TiNiSi-type LaPtSn (Pnma)
functional: PBEsol
formation enthalpy: -1.06 eV atom⁻¹